First-principles data

BaAgScF6 (P-31c), conduction electrons / HSE06 + spin-orbit coupling / maximum S²σ/τ at 300 K: 3.3 ×10¹⁰ W/(m K² s) / maximum S²σ/τ at 600 K: 9.1 ×10¹⁰ W/(m K² s) / maximum S²σ/τ at 900 K: 16 ×10¹⁰ W/(m K² s)
non-crystalline La0.5Pb0.5O1.25 / r2SCAN+rVV10 (remark: a learned potential made the glass; the cells have voids) / optical relative permittivity ε_opt: 4.89 / static dielectric constant: 20.5
Ba4SrPa3O12 (Im-3m) / DFT-r2SCAN / imaginary dielectric function ε2 (interband only) at 3 eV: 0.06 / imaginary dielectric function ε2 (interband only) at 5 eV: 0.39
cubic BeSe (110)/orthorhombic GdAlO3 (001) heterostructure, fit 2 / r2SCAN+rVV10 with HSE06 band edges (remark: 4f levels left out) / valence band offset (BeSe relative to GdAlO3): 2.95 eV / conduction band offset (BeSe relative to GdAlO3): -0.554 eV
Zn2Cr3O8 (P63mc) / r2SCAN+U / shear modulus of elasticity: 63.8 GPa / Young's modulus: 170 GPa / Poisson ratio: 0.33 / ρ_calc: 5.10 g/cm³ / incompressibility K: 163 GPa / universal elastic anisotropy (AU): 1.3
CdS (P63mc) / DFT-r2SCAN / Frohlich parameter (hole): 1.3 / Fröhlich α for electrons: 0.54
ordered CdTe0.875Se0.125 (F-43m), (110) surface plane, Cd4Te3Se termination above Cd4Te4, from the bulk band edges / DFT-HSE06 / E_vac − E_CBM: 4.36 eV
BaMg2PtSi (I4mm) / r2SCAN-L / density of electronic states g(E) within roughly 0.2 eV on either side of the Fermi level: 0.420 states/eV per atom
ThNBr (P4/nmm), point defect Th_i / DFT-HSE06 / transition level (+4/+3) above Ev: 1.22 eV / transition level (+4/+3) below Ec: 2.41 eV / transition level (+3/+1) above Ev: 2.20 eV / transition level (+3/+1) below Ec: 1.43 eV / donor level (+1/0) above Ev: 2.58 eV / donor ionization energy (+1/0): 1.04 eV
triclinic In4Sn3O12 (01-1)/TiO2 (110) [P42/mnm] heterostructure / r2SCAN+rVV10 with HSE06 band edges / valence band offset (In4Sn3O12 relative to TiO2): -0.269 eV / conduction band offset (In4Sn3O12 relative to TiO2): -0.864 eV
C2H9N4NaO3S (P-1) / r2SCAN+rVV10 / bulk elastic modulus: 22 GPa
Fr2TlBr4 (I4/mmm) / r2SCAN+rVV10 / average Bader volume per Fr atom: 45.8 Å3 / average Bader volume per Tl atom: 22.6 Å3 / average Bader volume per Br atom: 41.7 Å3